DFT results

formula  symmetry  case  method  result
ScHf9N12  P2/m  -  DFT-r2SCAN  B<sub>0</sub> 229 GPa
TlSrBr<sub>3</sub>  #11  -  r²SCAN+rVV10  ΔE<sub>f</sub> -1.78 eV per atom
K<sub>2</sub>Cu<sub>2</sub>SeS  #12  -  DFT-PBEsol  ΔE<sub>f</sub> -0.69 eV per atom
RbMgAs  #129  -  DFT (LDA)  harmonic mean of the directional hole effective masses 0.574 m_e
Ba<sub>0.5</sub>Y<sub>0.5</sub>Si  #63  random alloy  DFT-r2SCAN  ΔH<sub>mix</sub> 152.2 meV/atom; regular solution parameter Ω 1.218 eV per shared site; crystallographic density D<sub>x</sub> 4.46 g/cm³; excess volume relative to Vegard's law -0.4 %
triclinic RbLi2SnF8  P-1, No. 2  -  DFT-r2SCAN  electron effective mass at 6° from [1−10] 11 m_e; electron effective mass at 7° from [110] 33 m_e
Ga<sub>4</sub>N<sub>3</sub>As  #6  antimony replacing arsenic (Sb<sub>As</sub>), 1 in 4  r²SCAN+rVV10  substitution energy E<sub>sub</sub> 2.24 eV
BaAu<sub>4</sub>In<sub>6</sub>  #187  -  DFT-r2SCAN  B<sub>0</sub> 69 GPa